{"formula": "LaYPtZn", "sg": "Amm2", "xc": "r²SCAN", "electric field gradient Vzz at La [×10²¹ V/m²]": 2.10, "magnitude of the La quadrupole coupling constant [MHz]": 10.5, "highest-frequency La NQR line [MHz]": 2.24, "electric field gradient Vzz at Y [×10²¹ V/m²]": 3.99, "Y-site field-gradient asymmetry parameter": 0.11}
{"formula": "YFeRhGe2", "sg": "I-4m2, no. 119", "xc": "r²SCAN", "C11 [GPa]": 185, "C12 [GPa]": 93.5, "C13 [GPa]": 99.3, "C33 [GPa]": 189, "C44 [GPa]": 57.8, "C66 [GPa]": 40.6}
{"formula": "Zr6MoRh", "sg": "I4/mmm, no. 139", "case": "(100) surface, 11.6 Å thin film", "xc": "PBEsol", "surface energy σ [J/m^2]": 1.8}
{"formula": "ZnBeGe2N4", "sg": "I-4", "case": "Li on Zn's site", "xc": "r2SCAN with HSE06 band edges", "remark": "further charges may be stable", "(0/-) level relative to the valence band maximum [eV]": 0.63, "(0/-) level's depth below the conduction band minimum [eV]": 3.20}